Computed values

| crystal | symmetry | functional | result |
|---|---|---|---|
| B3 BeS | - | DFT (r2SCAN) | lattice dilation term of the bandgap temperature coefficient at 300 K 0.04 meV/K; band gap shift due to zero-point lattice expansion 22 meV; band gap shift at 300 K due to zero-point and thermal lattice expansion 27 meV |
| IrSbTe | P213, No. 198 | DFT (r2SCAN) | slope of Eg(T) at T = 300 K -0.27 meV/K; energy gap shift due to zero-point motion -38 meV; band gap renormalization at 300 K -96 meV; thermal shift of the energy gap on going from 0 to 300 K -58 meV; ⟨ε∞⟩ 17.80 |
| ordered CdTe0.75Se0.25 | P-43m, No. 215 | DFT (r2SCAN) | lattice dilation term of the bandgap temperature coefficient at 300 K -0.04 meV/K; band gap shift due to zero-point lattice expansion -8 meV; band gap shift at 300 K due to zero-point and thermal lattice expansion -14 meV |
| WSc2O6 | P42/mnm, No. 136 | DFT (r2SCAN) | fixed-lattice el-ph contribution to dE_g/dT at 300 K -0.30 meV/K; fixed-lattice el-ph contribution to ΔEg(ZPR) -499 meV; fixed-lattice el-ph ΔEg(300 K) including ZPR -536 meV |
| tetragonal YOF | P4/nmm, No. 129 | DFT (r2SCAN) | slope of Eg(T) at T = 300 K -1.27 meV/K; energy gap shift due to zero-point motion -632 meV; band gap renormalization at 300 K -844 meV; thermal shift of the energy gap on going from 0 to 300 K -212 meV; ⟨ε∞⟩ 3.20 |
| ordered AgCd0.5Zn1.5GaS4 | P1, No. 1 | DFT (r2SCAN) | lattice dilation term of the bandgap temperature coefficient at 300 K -0.07 meV/K; band gap shift due to zero-point lattice expansion -20 meV; band gap shift at 300 K due to zero-point and thermal lattice expansion -31 meV |
| tialite (TiAl2O5) | - | DFT (r2SCAN) | slope of Eg(T) at T = 300 K -0.35 meV/K; energy gap shift due to zero-point motion -625 meV; band gap renormalization at 300 K -659 meV; thermal shift of the energy gap on going from 0 to 300 K -34 meV; ⟨ε∞⟩ 3.90 |